Computed values

Task: estimate the HSE result for Hf2O(PO4)2 (Cmce).
Answer: magnetic moment 0.00 μB/formula unit